Crystal; Symmetry; System; Theory; Remark; Result; measured
A-type lanthanum(III) oxide; -; +1% uniaxial strain along [11-20]; PET-MAD-S 1.6 (machine-learned potential); -; "average lattice thermal conductivity at 300 K 2.929 W/(m K); lattice contribution to the thermal conductivity normal to the c axis at 300 K 3.118 W/(m K); κ_ph ∥ c at 300 K 2.553 W/(m K); κ_l,avg (300 K, no isotope scattering) 2.930 W/(m K)"; -
stannite copper zinc tin selenide; -; -3% uniaxial strain along [001], other dimensions held; LDA; -; "strain energy E_s 6.142 meV atom⁻¹; stress along the uniaxial loading direction (positive for tension) -2.996 GPa"; -
Ca2NiAg2Zn4; Cm; -; PET-OMat; -; thermal pressure coefficient at 300 K from a machine-learning potential 4.07 MPa/K; -
zinc-blende CdTe; F-43m; +2% biaxial strain in the (001) plane; B3LYP; -; calculated band gap E_g 1.70 eV; unstrained CdTe (F-43m): band gap = 1.45 eV (298 K)
L12 scandium trialuminide; -; -; r2SCAN; -; resistivity ρ at 300 K 6.3 μΩ-cm; -
β-Sn; I41/amd; at 1.5 GPa; r2SCAN; -; lowest zone-centre optic mode frequency (negative when imaginary) 49.38 cm⁻¹; -
TiVN3; Cc, #9; -; r²SCAN, for one domain at 0 K; -; magnitude of the longitudinal piezoelectric coefficient d_33 along c 0.1 pC/N; -
CoFe; P-6m2; +6.75% shear strain between [0001] and [11-20]; PBE; not the ground state; net magnetic moment μ 2.05 μ_B/atom; unstrained CoFe (Pm-3m): saturation moment per atom = 2.42 μB (ordered alloy)